DFT results

We ran the study of adsorption in HSE06+D4 (starting from r2SCAN's structures) on Ba1 N2 Zr1 (001) [P4/nmm, no. 129] (remark: at this coverage) and found that its adsorption energy of H by HSE06+D4 is -0.15 eV.

We ran the study of adsorption in HSE06+D4 (starting from r2SCAN's structures) on Ca1 In1 Pb1 Pd1 (010) [Cmc2_1, no. 36] and found that its adsorption energy of H by HSE06+D4 is -0.16 eV, its adsorption energy of CO by HSE06+D4 is -0.69 eV and its adsorption energy of H less that of CO by HSE06+D4 is 0.54 eV.

When 211 MAX phase Nb2AlC (0001) is calculated with the study of adsorption in HSE06+D4 (starting from r2SCAN's structures), the adsorption energy of H by HSE06+D4 is -1.55 eV.

When C1 Mo1 V1 (01-11) [P3m1, no. 156] is calculated with the study of adsorption in HSE06+D4 (starting from r2SCAN's structures), the adsorption energy of H by HSE06+D4 is -1.34 eV, the adsorption energy of N by HSE06+D4 is -2.07 eV and the adsorption energy of H less that of N by HSE06+D4 is 0.73 eV.